Simulation summary

According to HSE06, the O 1s core level of Mg3NiO4 (Pm-3m) has a core-level binding energy referenced to the VBM of 527.05 eV.
At the HSE06 level, the Sb 3d5/2 core level of O$_7$SbY$_3$ (Cmcm, orthorhombic) shows a core-level binding energy referenced to the VBM of 525.06 eV.
At the r²SCAN level, the Te 3d core level of tetradymite-type Bi2Te2Se (R-3m) (reference: NiTe2, in space group 164) shows a core-level binding energy referenced to the VBM of 572.10 eV, a core-level shift (CLS) of -0.52 eV, an initial-state CLS of -0.92 eV and a screening contribution to the core-level shift of 0.40 eV.
At the r²SCAN level, the O 1s core level of silver selenate (Fddd, orthorhombic) (reference: IrO2, in space group 136) shows a core-level binding energy referenced to the VBM of 530.18 eV, a core-level shift (CLS) of 0.18 eV, an initial-state CLS of -1.38 eV and a screening contribution to the core-level shift of 1.56 eV.
According to HSE06, the N 1s core level of N$_8$O$_6$P$_6$Sr$_3$ (P-3, trigonal) has a core-level binding energy referenced to the VBM of 395.41 eV.
At the HSE06 level, the O 1s core level of GeO$_8$Sn$_3$ (Immm, orthorhombic) shows a core-level binding energy referenced to the VBM of 527.09 eV.
According to HSE06, the As 3d5/2 core level of AsMgPSi (Cc, monoclinic) has a core-level binding energy referenced to the VBM of 39.52 eV.
According to HSE06, the O 1s core level of gallium aluminum oxide GaAl$_3$O$_6$ (P-1, triclinic) has a core-level binding energy referenced to the VBM of 527.52 eV.
At the r²SCAN level, the Zn 2p core level of chalcopyrite-type zinc tin antimonide (reference: zinc, in space group 194) shows a core-level binding energy referenced to the VBM of 1021.79 eV, a core-level shift (CLS) of -0.01 eV, an initial-state CLS of -0.46 eV and a screening contribution to the core-level shift of 0.45 eV.
At the HSE06 level, the Lu 4d5/2 core level of barium lutetium oxide BaLu$_2$O$_4$ (Pnma, orthorhombic) shows a core-level binding energy referenced to the VBM of 187.75 eV.
According to r²SCAN, the S 2p core level of tin disulfide (R-3m, rhombohedral) (reference: 2H-TaS2, in space group 194) has a core-level binding energy referenced to the VBM of 160.24 eV, a core-level shift (CLS) of -0.57 eV, an initial-state CLS of -0.86 eV and a screening contribution to the core-level shift of 0.29 eV.
According to r²SCAN, the Se 3d core level of 2H-zinc selenide (reference: 2H-NbSe2, in space group 194) has a core-level binding energy referenced to the VBM of 53.50 eV, a core-level shift (CLS) of 0.40 eV, an initial-state CLS of -0.42 eV and a screening contribution to the core-level shift of 0.82 eV.